r²SCAN+U run on Mg₆MnFeO₈ in P4/mmm finished: hole effective mass in the ab plane = 4.5 mₑ